MACE-MPA-0 (machine-learned potential) predicts that Ge1 Si3 Sn2 [P21] has a conventional cell volume (Z = 2) of 275.2 Å³. r²SCAN gives Li2InBiBr6 [R-3] a conventional cell volume (hexagonal axes, Z = 3) of 999.6 Å³ and a volume per atom of 33.32 Å³. vdW-DF2 gives tolbachite (cupric chloride) (remark: doubtful) a conventional cell volume (6 atoms) of 141.1 Å³ and a volume per atom of 23.51 Å³. r2SCAN+rVV10 predicts that UO2Cl [Cmmm] has a conventional cell volume of 370.9 Å³ and a number of formula units Z of 4.